Calculated properties

| Crystal | Space group | Method | Result |
|---|---|---|---|
| L12 Ni3Ge | #221 | LDA | unit cell volume (4 atoms) 42.37 Å³ |
| Ba2Nb5HO9 | P4/mmm | r2SCAN | unit cell volume (17 atoms) 214.9 Å³; volume per atom 12.64 Å³ |